First-principles data

Boltzmann equation in r²SCAN, with Ti's mass set to 54.9 gives TiGe$_7$O$_{16}$ (Cmmm, No. 65) (temperature: 300, mass of: Ti, mass: 54.9) a four-phonon contribution to the total scattering rate of heat-carrying phonons at 300 K with one element's mass modified (BTE, r2SCAN) of 3.7 %, a phonon MFP at 50% κ$_L$ accumulation at 300 K from the r2SCAN BTE with the atomic mass of one element modified of 71.2 nm, an a-axis lattice thermal conductivity κ$_{lat}$ at 300 K with mass substitution on one element (r2SCAN, phonon BTE) of 24.96 W/mK, a r2SCAN lattice thermal conductivity κ$_{lat}$ in the b direction at 300 K from the Boltzmann transport equation with one element's mass altered of 24.86 W/mK and a lattice thermal conductivity along the c axis at 300 K (BTE, r2SCAN, one element's mass modified) of 30.88 W/mK.